Calculated properties

CdGa₂SnAs₄ [I-42m] by HSE06 → theoretical smallest valence-to-conduction band gap at the same k-point 0.567 eV